Computed values

V2SnO6 (P-31m), AFM, alternating (11-20) planes | TM (remark: doubtful: it includes the strain energy of another functional's geometry) | energy relative to the ferromagnetically initialized configuration 1.45 meV per V atom
VSn2PtS8 (P-3m1), treated as non-magnetic | rev-vdW-DF2 | energy relative to the ferromagnetically initialized configuration 155.8 meV per V atom